First-principles data

Ni4Y2GeSb3 (P-4m2, #115) / r²SCAN / formation energy from the elements: -0.6 eV atom⁻¹
NiMoWB2 (Imm2, #44), (0 1 1) surface, top layer a half-occupied layer of Ni, then MoB / r²SCAN / WF: 4.6 eV
HfFeMnN3 (C2/m, #12) / r²SCAN / highest magnetic moment on any atom: 2.94 μ_B / spontaneous magnetization: 0.00 T
InRh2P (Pmmn, #59) / r²SCAN / ε2^inter(0.5 eV): 12 / ε2^inter(0.75 eV): 16 / ε2^inter(1 eV): 17 / ε2^inter(1.25 eV): 23 / ε2^inter(1.5 eV): 21 / ε2^inter(2 eV): 14
a-SiO2/largely crystalline HfO2 with a dipole layer of mixed oxide, 50% B plus 50% La / r²SCAN (remark: a learned potential made the glass) / threshold voltage shift: -0.439 V / extra thickness: 2.539 angstrom / energy difference ΔE per cation relative to the parent oxide crystal: -0.340 eV
interface of CdSe with AlAs1−xSbx (x = 0.6875) on InAs(110) / HSE06 + spin-orbit coupling (remark: this method failed a lab check: barrier for electrons) / conduction-band offset (AlAs0.3125Sb0.6875 minus CdSe): 1.18 eV
AuRu2Nb (P4/mmm, #123) / r²SCAN / EFG Vzz (Nb): -1.29 ×10²¹ V/m² / (Vxx − Vyy)/Vzz at the Nb site: 0.00 / magnitude of the Nb quadrupole coupling constant: 9.96 MHz / position of the highest-frequency peak in the niobium NQR spectrum: 1.66 MHz / EFG Vzz (Ru): 3.62 ×10²¹ V/m²
Rh2RuNi8 (C2/m, #12) / r²SCAN / nickel 3d density of states at the Fermi energy per eV per nickel atom: 0.96 / ruthenium 4d density of states at the Fermi energy per eV per ruthenium atom: 0.96 / rhodium 4d density of states at the Fermi energy per eV per rhodium atom: 0.77
YFeRu (Imma) / r2SCAN + spin-orbit coupling / MCA constant: 0.71 MJ/m³ / magnetocrystalline anisotropy energy: 0.23 meV per magnetic atom / magnetic hardness parameter κ: 1.51 / upper limit of the energy product: 77 kJ/m³ / spin magnetization: 0.62 T
MnOF2 (P2_1/c, #14), (1 1 -1) surface, top layer F, then F and MnF / r²SCAN / azimuthally averaged tensile surface stress: 1.5 N/m
Al2Si2O9H4 (Cc, #9) / r2SCAN + spin-orbit coupling / r²SCAN bandgap including SOC: 5.97 eV
Au2SrBa4O8 (I4/mmm, #139), hole carriers / r2SCAN + spin-orbit coupling / highest power factor normalised by the relaxation time at 300 K: 9.5 ×10¹⁰ W/(m K² s) / highest power factor normalised by the relaxation time at 600 K: 22 ×10¹⁰ W/(m K² s) / highest power factor normalised by the relaxation time at 900 K: 27 ×10¹⁰ W/(m K² s)
ordered In0.75Al0.25P0.5As0.5 (P3m1, #156), ε_[1-100] = -1.5%, uniaxial / LDA / strain energy: 1.574 meV/atom / uniaxial stress (tension positive): -1.342 GPa
ordered CaTa0.5Nb0.5N2 (P2/m, #10) / HSE / theoretical band gap Eg: 0.0 eV
InAg2Lu (I4/mmm, #139) / GGA-PBEsol / volume per atom: 20 Å³ per atom
PdTe2 (Pa-3, #205) / r²SCAN / palladium 4d occupation number per atom: 9.2 / EF-referenced center of mass of the occupied Pd 4d partial DOS: -3.60 eV / tellurium 5s occupation number per atom: 1.9 / EF-referenced center of mass of the occupied Te 5s partial DOS: -11.96 eV / tellurium 5p occupation number per atom: 4.1 / EF-referenced center of mass of the occupied Te 5p partial DOS: -3.82 eV